[r²SCAN] rhombohedral palladium aluminum germanide (Pd4Al3Ge) [R3, No. 146]: avg. Bader charge (Pd) = -1.40 e, avg. Bader charge (Al) = 1.81 e, avg. Bader charge (Ge) = 0.19 e